Calculations on Ag8Ga7AlO16 in R-3m with HSE yield a net spin moment of 0.0 Bohr magnetons per atom.